## amorphous Si52N38O10 at 2.454 g/cm³
r2SCAN+rVV10 results
remark: a learned potential made the glass
electronic dielectric constant: 6.43
static dielectric constant: 11.1